According to rVV10, PtN2O2 [R-3m] (remark: doubtful: it relaxed to a cell whose proportions differ from the given one's by over 8%; without LO-TO splitting) has a maximum zone-center phonon frequency (no LO-TO splitting) of 2414 1/cm. At the r2SCAN meta-GGA level, barium metatantalate (BaTa2O6) [Fm-3m] shows a high-frequency dielectric constant of 5.03, a lowest Γ-point optical vibrational wavenumber of 58 1/cm, a highest phonon frequency at Γ with the non-analytical term correction of 928 1/cm and a mean polar phonon frequency of 62 1/cm. According to r2SCAN meta-GGA, Ca2ZnAs2 [Cmc21] (at 300 K) has a cubic force at classical thermal amplitudes (% of harmonic) of 18, a four-phonon share of heat-carrying phonon scattering in per cent of 6 and a percent of lattice heat conduction due to interband phonon tunneling of 7. At the rev-vdW-DF2 level, LaFe2Ge2 [I4/mmm] shows an average DOS within approximately ±0.2 eV of the Fermi level of 0.881 states/eV per atom. At the DFT-LDA level, Ga2Al2N3P [Cmm2] shows a theoretical band gap of 0.25 eV. At the r²SCAN+U and HSE06 level, Zr11VO24 [P1] shows an ε(0) of 19.7. According to r²SCAN+rVV10 shifted to the HSE06 gap, C11H14N4O9Zn [P-1] has a threshold energy for direct absorption of 1 per micrometer of 4.66 eV, a theoretical onset energy in excess of the band gap Eg of 0.81 eV, a threshold energy for direct absorption of 10 per micrometer of 4.71 eV, an α_dir(589 nm) of 0.00 per μm and a η_max of an ideal 0.5 μm thick solar cell (direct transitions only) of 0.0 %. According to r2SCAN meta-GGA, LiMgP [P-43m] has a volumetric mass density of 1.89 g cm⁻³, a decomposition energy (negative if stable) of 20 meV/atom and a cohesive energy of 3.11 eV per atom. According to r²SCAN+rVV10, C10H15NO3 [P21] has an average QTAIM charge of C of 0.38 e, an average QTAIM charge of H of 0.07 e, an average QTAIM charge of O of -1.19 e and an average QTAIM charge of N of -1.30 e. At the r²SCAN, against HSE06's band edges level, a Li atom occupying a Sn lattice site in Sn3GeO5 [P21] shows an acceptor transition level relative to the valence band maximum of 0.16 eV and a deepest defect transition level, from the nearer of the VBM and CBM of 0.16 eV. According to r2SCAN meta-GGA, Fe2VS4 [Cm] has an electron effective mass along [010] of 0.56 m₀, a CB effective mass me* at 10° from the a* direction of 11 m₀ and an electron m* at 10° relative to the c axis of 15 m₀. According to r2SCAN meta-GGA, ScHf2Fe3 [P4/mmm] (remark: metallic, and in good metals electrons carry most of the heat) has a Pugh's ductility index (B/G) of 1.76, a longitudinal sound velocity of 5.24 km/s, a transverse speed of sound of 2.98 km/s, a Debye sound velocity vD of 3.31 km/s, a ΘD of 399 K and a κ_min of 1.0 W m-1 K-1. At the r2SCAN meta-GGA level, NaAlPH [P63mc] shows a volumetric mass density of 1.96 g cm⁻³, a decomposition energy (negative if stable) of -69 meV/atom and a cohesive energy of 3.19 eV per atom. According to r2SCAN meta-GGA, TaCu4Au [F-43m] has an occupation n_5d per Ta atom of 4.1, a centroid of the occupied Ta 5d PDOS (E_VBM = 0) of -3.13 eV, an occupation n_3d per Cu atom of 9.7, a centroid of the occupied Cu 3d PDOS (E_VBM = 0) of -3.52 eV, an occupation n_5d per Au atom of 9.6 and a centroid of the occupied Au 5d PDOS (E_VBM = 0) of -5.58 eV. According to DFT-LDA, BaYPdNiO5 [P4mm] (at 2.5 GPa) has an average DOS within approximately ±0.2 eV of the Fermi level of 0.281 states/eV per atom. At the r²SCAN+rVV10 level, La5BiTe4 [I4/mmm] shows an interband ε2 at 3 eV of 4.5 and an interband ε2 at 5 eV of 10. According to HSE06 hybrid DFT, Cs3LiIrO4 [C2/c] has a theoretical band gap of 2.52 eV. At the r²SCAN+rVV10 level, Ba2Ag2SeS2 [C2/m] shows a CB effective mass me* at 13° from the a* direction of 0.31 m₀, an electron effective mass along [010] of 0.33 m₀ and an electron m* at 13° relative to the c axis of 0.48 m₀. At the r²SCAN+rVV10 level, antimony trifluoride (SbF3) [R-3] shows an energy above the convex hull of 78 meV/atom, a cohesive energy of 3.80 eV per atom, a volumetric mass density of 3.70 g cm⁻³ and a formation energy E_f calculated with spin–orbit coupling (SOC) of -2.421 eV per atom. Experimentally, SbF3 (Ama2) has a cohesive energy of 3.66 eV per atom (heats of formation) and a density of 4.38 g/cm³ (288 to 298 K). Experimentally, SbF3 (orthorhombic, Ama2) has a formation enthalpy of -915.5 kJ/mol (298 K). According to PET-OMAD-S+D3(BJ) (machine-learned potential), calcium selenogallate (CaGa2Se4) [P-42m] has a frequency of the lowest Γ-point optical mode (negative values denote imaginary frequencies) of 37.70 1/cm. According to PBEsol+DMFT, HgMnH6 [C2/m] has a largest persistent d-electron local moment in the paramagnet of 3.328 μ_B and a max. d-shell μ_inst of 3.509 μ_B. According to r2SCAN meta-GGA, BaCe2ZnS5 [I4/mcm] has an in-plane (ab) electron effective mass of 0.88 m₀ and an electron effective mass me* along the c direction of 1.8 m₀. At the r2SCAN meta-GGA level, BaLaCrO4 [I4mm] shows a mean Cr spin magnetic moment including the spin polarization it induces of 2.94 μ_B. According to DFT (PBEsol), MnFeAl [P4/nmm] has an average DOS within approximately ±0.2 eV of the Fermi level of 0.992 states/eV per atom, a spin polarisation of the electronic states near the Fermi level of 33.53 %, a G_VRH of 112.3 GPa, an aggregate Young's modulus Y (VRH) of 278.7 GPa, a C11 of 293.7 GPa and a C12 of 90.28 GPa. At the r²SCAN + spin-orbit coupling level, conduction-band electrons in lithium perchlorate (LiClO4) [Pnma] shows a peak relaxation-time-normalized power factor at 600 K of 10 ×10¹⁰ W/(m K² s). According to PET-MAD-S 1.6 (machine-learned potential), Mg2Cd2ZnS5 [Imm2] (remark: without LO-TO splitting) has a maximum zone-center phonon frequency (no LO-TO splitting) of 402 1/cm. According to r²SCAN+rVV10, amorphous Ag–Ge–Sb–Te (25 at.% Ag, 9 at.% Ge, 14 at.% Sb and 52 at.% Te) (remark: a learned potential made the glass; this method failed its lab check; its conductivities tend to be low) has an Allen-Feldman thermal conductivity at 100 K of 0.161 W m-1 K-1, an Allen-Feldman thermal conductivity at 150 K of 0.168 W m-1 K-1, an Allen-Feldman thermal conductivity at 200 K of 0.171 W m-1 K-1, an Allen-Feldman thermal conductivity at 250 K of 0.172 W m-1 K-1, an Allen-Feldman thermal conductivity at 400 K of 0.173 W m-1 K-1 and an Allen-Feldman thermal conductivity at 500 K of 0.173 W m-1 K-1. At the HSE06 hybrid DFT level, the (001) surface of KB5O7(OH)2·H2O [P21/c] (ending in H over O (out of B2O), O2H (out of O3H), half a plane of O, O (out of O3H), B, B (out of BO), 2 B and O, from the bulk band edges) shows a surface ionization potential (IP) of 9.24 eV. According to r²SCAN + spin-orbit coupling, ScCoAs [Pnma] has an orbital magnetic moment of cobalt with spins along the b axis of 0.054 μ_B. According to r2SCAN meta-GGA, K3Ho(PO4)2 [P21/m] (at 600 K) has a 50% quantile of the κL-weighted phonon frequency distribution for a 100 nm grain size of 55 1/cm. At the r²SCAN+rVV10 level, amorphous Ge–As–Se (20 at.% Ge, 26 at.% As and 54 at.% Se) (remark: a learned potential made the glass) shows a phonon heat capacity Cv(100 K) in the harmonic approximation of 0.219 J/(g K), a phonon heat capacity Cv(150 K) in the harmonic approximation of 0.265 J/(g K), a phonon heat capacity Cv(200 K) in the harmonic approximation of 0.288 J/(g K), a phonon heat capacity Cv(250 K) in the harmonic approximation of 0.300 J/(g K), a phonon heat capacity Cv(300 K) in the harmonic approximation of 0.307 J/(g K) and a phonon heat capacity Cv(400 K) in the harmonic approximation of 0.315 J/(g K). According to r2SCAN meta-GGA, ScCo2Si4 [Pnma] has a reflectivity (450 nm) of 49 %, a reflectivity (550 nm) of 49 %, a reflectivity (633 nm) of 49 % and a reflectivity (650 nm) of 48 %.